Calculated properties

* ZnAl$_{2}$TeSe$_{3}$ in P1, at a temperature of 300 K: r2SCAN+rVV10 frequency below which heat is carried in 100 nm grains (50%) 51 cm-1, frequency below which heat is carried in 100 nm grains (90%) 102 cm-1
* MgZnSi2As4 in I-4: r2SCAN hydrostatic bulk modulus 70.9 GPa